Simulation summary

compound	symmetry	case	theory	remark	result
TlSmSe2	R-3m, No. 166	-	DFT-HSE06	-	undoped carriers of each sign (900 K) 2.3e+15 per cm³
CaBiO3	P2_1/c, No. 14	hole transport	HSE06 + SOC	-	Seebeck coefficient at 300 K (doping 1e+18 per cm³) 626 μV/K; Seebeck coefficient at 300 K (doping 1e+19 per cm³) 428 μV/K; Seebeck coefficient at 300 K (doping 1e+20 per cm³) 229 μV/K; Seebeck coefficient at 300 K (doping 1e+21 per cm³) 55 μV/K
SrBiCuSe3	P2_1/m, No. 11	hole transport	HSE06 + SOC	-	Seebeck coefficient at 900 K (doping 1e+18 per cm³) 133 μV/K; Seebeck coefficient at 900 K (doping 1e+19 per cm³) 468 μV/K; Seebeck coefficient at 900 K (doping 1e+20 per cm³) 284 μV/K; Seebeck coefficient at 900 K (doping 1e+21 per cm³) 85 μV/K
Cu2GaTe2S	Cc	-	DFT-r2SCAN	-	formation energy -0.35 eV/atom
Ba4Ta2O9	P6_3/m, No. 176	F replacing O, site 6h at 0.47 0.05 0.25	r2SCAN with HSE06 band edges	-	unpaired electrons (charge +1) 0.00; unpaired electrons (charge 0) 1; unpaired electrons (charge -1) 0.00
TaPdTe5	Cmcm, No. 63	-	r2SCAN+rVV10	-	electrons per atom (filled shells, Te 5p) 4.1; band centre from the Fermi level (filled shells, Te 5p) -3.13 eV
Ag3VS4	Pmn21	-	r2SCAN + SOC	The undoped crystal's own electrons and holes change the coefficient by 10 μV/K or more up to 10¹⁸ per cm³ at 600 K and up to 10¹⁹ at 900 K, and the second set's often at heavier doping and lower temperature too. Those values hang on the gap, and on giving electrons and holes the same relaxation time. r2SCAN usually makes a gap too narrow. HSE06 gives these bands a gap of 1.38 eV	undoped conductivity over relaxation time (600 K) 0.0041 ×10¹⁸ per Ω m s; undoped conductivity over relaxation time (900 K) 0.088 ×10¹⁸ per Ω m s
Nb3AsSe3	P63/m	-	DFT-r2SCAN	-	unscreened plasma energy of free electrons 1.87 eV; least unscreened plasma energy over polarisations 1.46 eV; lowest plasmon 20.24 eV; sunlight absorbed by an opaque piece 57 %; daylight through a 10 nm film 36 %; width of hyperbolic range 0.00 eV
TaVO4	Cmmm, No. 65	-	r2SCAN+U and HSE06	-	highest polar longitudinal frequency 829 cm-1
Y2NiCu3Al4	P-4m2, No. 115	-	DFT-r2SCAN	-	electrons per atom (filled shells, Y 4d) 2.1; band centre from the Fermi level (filled shells, Y 4d) -2.17 eV; electrons per atom (filled shells, Ni 3d) 8.9; band centre from the Fermi level (filled shells, Ni 3d) -1.88 eV; electrons per atom (filled shells, Cu 3d) 9.7; band centre from the Fermi level (filled shells, Cu 3d) -3.64 eV
Cs5TlI6	C2/m, No. 12	-	r2SCAN+rVV10	-	energy above hull 47 meV/atom; cohesive energy 2.82 eV/atom; density 4.20 g/cm³; formation energy with spin-orbit coupling -1.551 eV/atom
AgSnAsSe3	P2_1/m, No. 11	-	r2SCAN+rVV10	-	hole mass (at 20° from a) 0.37 m_e; hole mass (along b) 0.41 m_e; hole mass (at 15° from [101]) 1.3 m_e
InAlPSb	Pmc2_1, No. 26	-	DFT-HSE06	-	mean electron effective mass 0.14 m_e
PuTiBr6	C2/m, No. 12	-	r2SCAN+U+rVV10	-	site moments (Pu) 4.82 μB; site moments (Ti) 0.89 μB
CuCd2AlSe4	I-4, No. 82	-	DFT-HSE06	-	theoretical least direct gap 1.68 eV; theoretical band gap with spin-orbit coupling 1.60 eV
YAgSi	P6_3/mmc, No. 194	-	AM05	-	density of states within about 0.4 eV of the Fermi level 0.408 states/eV per atom
Mn3O4F2	C2/m, No. 12	-	r2SCAN+U	-	log moment slope with log volume 0.34; hydrostatic bulk modulus 186 GPa
Na2GaTiCl6	P1, No. 1	-	r2SCAN+U+rVV10	-	energy above hull 72 meV/atom; density 2.51 g/cm³
C8H14F2O5	P-1	-	r2SCAN+rVV10	-	bulk modulus 16 GPa
Na3CuFe2O6	C2/m	-	r2SCAN+U	-	bulk modulus 127 GPa
orthorhombic Si2N2O	-	Cl_i diffusion, q = +1	DFT-HSE06	this method missed its lab check	migration barrier (along [0 0 1]) 0.81 eV
quartz-type GeO2	-	H interstitial defect next to Si replacing Ge	DFT-HSE06	-	metastable transition level above valence band (+1/0) 5.15 eV; metastable transition level below conduction band (+1/0) 0.32 eV
Sr2BiGeS5	Cmc2_1, No. 36	-	r2SCAN+rVV10	-	theoretical band gap 0.00 eV
Gd2TiO5	Pnma	-	DFT-r2SCAN	-	highest mode slope 4.1 cm-1/GPa; highest mode Gruneisen parameter 0.67; least Gruneisen parameter of modes from 50 cm-1 -1.3; bulk modulus 141 GPa
CsPrSe2	R-3m, No. 166	-	r2SCAN+rVV10	-	binding energy of a hydrogen-like donor 71.2 meV; orbital radius of a hydrogen-like donor 8.6 Å; static permittivity that screens a point charge 12.3
amorphous Hf37La31Al25Zr7 oxide	-	-	r2SCAN+rVV10	a learned potential made the glass	density 6.72 g/cm³
MnRuCoAl	F-43m, No. 216	-	DFT-PBEsol	-	lowest optical phonon at the zone centre (negative if imaginary) 208.7 cm⁻¹
TbCuW2O8	P-1, No. 2	-	DFT-r2SCAN	-	elastic constant (C45) 2.2 GPa; elastic constant (C46) 0.6 GPa; elastic constant (C56) -10.5 GPa
Fe3C-type Pt3Si	-	-	DFT-r2SCAN	-	field gradient Vzz (Si) -2.08 ×10²¹ V/m²; field gradient's asymmetry (Si) 0.90
In3Ga3STe5	Cm, No. 8	2D sheet, 2 layers	r2SCAN+D3(BJ)	doubtful	surface electron affinity 3.95 eV
LuYO4	Cm, No. 8	-	PET-OMat-S+D3(BJ) (machine-learned potential)	-	shear modulus (Hill average) 65.56 GPa; Young's modulus (Hill average) 172.9 GPa; Poisson's ratio (Hill average) 0.318; longitudinal speed of sound in a polycrystal 5.792 km/s; transverse speed of sound in a polycrystal 2.990 km/s; elastic Debye temperature 430.9 K
SrAg2Zn2	I4/mmm	-	DFT-r2SCAN	-	absorption of a small sphere in water (400 to 700 nm) 20 μm²/μm³; absorption of a small sphere in water (700 to 1350 nm) 3.2 μm²/μm³